Formula  Space group  System  Functional  Electronic heat capacity coefficient γ [mJ/(mol K²)]  measured
RuP  Pnma  -  PBEsol+DMFT  4.308  -
WPd3  P63/mmc  -  PBEsol+DMFT  7.680  -
MgHfNbC  P2/m  -  PBEsol+DMFT  6.940  -
Ta4Co7Ag  R-3m  -  PBEsol+DMFT  51.55  -
VIr3In2 (101) surface  P4/mmm  5.6 Å thick film  PBEsol+DMFT  10.032  -
Co2AuSn4  R-3m  at p = 5 GPa  PBEsol+DMFT  9.674  -
LaPdGe2Si  -  (100) film, about 11 Å thick (on the ordered crystal's own axes)  PBEsol+DMFT  3.725  -
FeCo3Pt3  R3m  lattice parameters set to FeCo3Ni3 values  PBEsol+DMFT  47.698  -
Hf2TiN  Cmmm  -  PBEsol+DMFT  6.592  -
CdMoIr2  P4/mmm  -  PBEsol+DMFT  5.292  -
AlB2-type NbB2  P6/mmm  -  PBEsol+DMFT  2.607  Sommerfeld coefficient = 2.361 mJ/(mol K²)
VOs  Pm-3m  -  PBEsol+DMFT  8.546  -
TiAl2  Cmmm  -  PBEsol+DMFT  3.168  -
Sc2TiN3  P-3m1  lattice parameters set to Sc2HfN3 values  PBEsol+DMFT  3.762  -
TaRhZn2  Cmm2  -  PBEsol+DMFT  2.768  -
TaTiN2  Pmn21  -  PBEsol+DMFT  5.436  -
Al3Ni2  Immm  biaxially strained by -1% in the (100) plane  PBEsol+DMFT  5.225  -
Pt3Ni  P4/mmm  -0.8% uniaxial strain along [001]  PBEsol+DMFT  21.172  -
K2Ag2CuPdS4  Cm  -  PBEsol+DMFT  9.97  -
PtNi2Al  I-4m2  -  PBEsol+DMFT  16.052  -
SrNi2Si (100) surface  Pmmn  4.0 Å thick film  PBEsol+DMFT  3.804  -
V4W3  I4/mmm  strained +3.6% in shear between [110] and [001]  PBEsol+DMFT  19.320  -
Pd3Ag  Cmmm  -  PBEsol+DMFT  13.068  -
V6Sn2O  P-3m1  on the lattice of Ti6Sn2O  PBEsol+DMFT  24.912  -